tetragonal YVO$_{4}$ (yttrium vanadium oxide) in I4$_{1}$/amd | vdW-DF2 | ΔE$_{f}$: -3.40 eV atom⁻¹
L12 LuPt3 in Pm-3m | BEEF-vdW | ΔE$_{f}$: -1.02 eV atom⁻¹
rhombohedral In3 Se3 Te1 in R$\bar{3}$ | r2SCAN+rVV10 | ΔE$_{f}$: -0.50 eV atom⁻¹
monoclinic Fe3 O14 P4 Pb1 in P2$_{1}$/c | r2SCAN+U | ΔE$_{f}$: -2.25 eV atom⁻¹
monoclinic ErCl$_{3}$ (erbium chloride) in C2/m | r2SCAN+rVV10 | ΔE$_{f}$: -2.69 eV atom⁻¹; vs experiment: formation enthalpy -998.7 kJ/mol (298 K)
monoclinic LuFe$_{2}$O$_{4}$ (lutetium iron oxide) in Pm | r2SCAN+U | ΔE$_{f}$: -2.41 eV atom⁻¹
hexagonal intermetallic SrIr$_{3}$In$_{2}$ in P6/mmm | SevenNet-0 (machine-learned potential) | ΔE$_{f}$: -0.15 eV atom⁻¹
tetragonal Sr$_{3}$Ga$_{2}$Se$_{6}$ (strontium gallium selenide) in I4/mmm | HSE06 (remark: doubtful: it includes the strain energy of another functional's geometry) | ΔE$_{f}$: -1.36 eV atom⁻¹
Ti2Co2Al in Immm | RPA@r2SCAN | ΔE$_{f}$: -0.35 eV atom⁻¹
monoclinic Cu2 Ga1 S2 Se1 in Cc | r²SCAN | ΔE$_{f}$: -0.54 eV atom⁻¹
(NH4)2VF5 in Pnma | r2SCAN+U+rVV10 | ΔE$_{f}$: -1.55 eV atom⁻¹
C18H12N2S2 in C2 | r2SCAN+rVV10 | ΔE$_{f}$: 0.07 eV atom⁻¹
tetragonal NiCoS$_{2}$ (nickel cobalt sulfide) in P$\bar{4}$m2 | SOGGA (remark: not the ground state; doubtful: it includes the strain energy of another functional's geometry) | ΔE$_{f}$: -0.38 eV atom⁻¹
tetragonal intermetallic TaBe$_{12}$ in I4/mmm | r²SCAN | ΔE$_{f}$: -0.15 eV atom⁻¹
henmilite (Ca2Cu[B(OH)4]2(OH)4) in P-1 | r2SCAN+U | ΔE$_{f}$: -1.72 eV atom⁻¹
orthorhombic Au3 Ca6 Pd2 Sb1 in Immm | HSE06 | ΔE$_{f}$: -0.79 eV atom⁻¹